r2SCAN meta-GGA run on TaNbMn₂ in P4/mmm finished: resistivity times mean free path along worst axis = 15.3 ×10⁻¹⁶ Ω m²
r2SCAN meta-GGA run on La₂Ru₂Ga₂B in C2/m finished: resistivity times mean free path along worst axis = 26.2 ×10⁻¹⁶ Ω m²
r2SCAN meta-GGA run on CoRh₄Pt₅ in Pmmm finished: resistivity times mean free path along worst axis = 17.9 ×10⁻¹⁶ Ω m²
r2SCAN meta-GGA run on Sr₂Ag₅Ga₂ in P4/mmm finished: resistivity times mean free path along worst axis = 16.7 ×10⁻¹⁶ Ω m²
r2SCAN meta-GGA run on Au₆GaAl₂ in C2/c finished: resistivity times mean free path along worst axis = 16.7 ×10⁻¹⁶ Ω m²
r2SCAN+rVV10 run on La₄SnS₃ in I4/mmm finished: resistivity times mean free path along worst axis = 27.0 ×10⁻¹⁶ Ω m²
r2SCAN+rVV10 run on Bi₁₁Sb in Cm finished: resistivity times mean free path along worst axis = 122 ×10⁻¹⁶ Ω m²
r2SCAN meta-GGA run on La₂Ag₂GeSi in P-6m2 finished: resistivity times mean free path along worst axis = 199 ×10⁻¹⁶ Ω m²
r2SCAN meta-GGA run on Y₂Pt₄Al₃Sn in P-4m2 finished: resistivity times mean free path along worst axis = 68.0 ×10⁻¹⁶ Ω m²
r2SCAN meta-GGA run on Sc₂CuSe in Cmcm finished: resistivity times mean free path along worst axis = 51.0 ×10⁻¹⁶ Ω m²
r2SCAN meta-GGA run on Ca₄PtGa₃ in Pmm2 finished: resistivity times mean free path along worst axis = 55.0 ×10⁻¹⁶ Ω m²
r2SCAN meta-GGA run on Ni₂CuAl in I4/mmm finished: resistivity times mean free path along worst axis = 14.2 ×10⁻¹⁶ Ω m²
r2SCAN meta-GGA run on VNiSb in P4/nmm finished: resistivity times mean free path along worst axis = 40.0 ×10⁻¹⁶ Ω m²
r2SCAN+rVV10 run on Sb₃Te in Pmm2 finished: resistivity times mean free path along worst axis = 13.6 ×10⁻¹⁶ Ω m²
r2SCAN meta-GGA run on Au₂SbSe in Cm finished: resistivity times mean free path along worst axis = 125 ×10⁻¹⁶ Ω m²
r2SCAN meta-GGA run on Y₂Pd₃Au₂ in C2/m finished: resistivity times mean free path along worst axis = 26.2 ×10⁻¹⁶ Ω m²
r2SCAN meta-GGA run on NdPd₂O₄ in I4₁/a finished: resistivity times mean free path along worst axis = 176 ×10⁻¹⁶ Ω m²
r2SCAN meta-GGA run on Y₃AgGa₂ in P4/mmm finished: resistivity times mean free path along worst axis = 25.5 ×10⁻¹⁶ Ω m²
r2SCAN meta-GGA run on Ru₂AlSn in P4/mmm finished: resistivity times mean free path along worst axis = 12.6 ×10⁻¹⁶ Ω m²
r2SCAN meta-GGA run on Ba2Zn3In4Al in P-4m2 finished: resistivity times mean free path along worst axis = 37.2 ×10⁻¹⁶ Ω m²
r2SCAN+U run on Mg₂FeIrO₆ in R3 finished: resistivity times mean free path along worst axis = 596 ×10⁻¹⁶ Ω m², spin polarisation of current = 100 %
r2SCAN meta-GGA run on TiGeSi in Cmcm finished: resistivity times mean free path along worst axis = 50.0 ×10⁻¹⁶ Ω m²
r2SCAN meta-GGA run on Y₄Fe₂InGe₄ in C2/m finished: resistivity times mean free path along worst axis = 43.7 ×10⁻¹⁶ Ω m², spin polarisation of current = -4 %
r2SCAN meta-GGA run on Pt₅GaAl₂ in Pbam finished: resistivity times mean free path along worst axis = 22.2 ×10⁻¹⁶ Ω m²